Computed values

r2SCAN+rVV10 predicts that C16H18N4Na2O12V2 in P-1 has a unit cell volume of 536.2 Å³ and a number of formula units Z of 1. r2SCAN gives HfVF6 in R-3 a unit cell volume (hexagonal axes, Z = 3) of 388.6 Å³.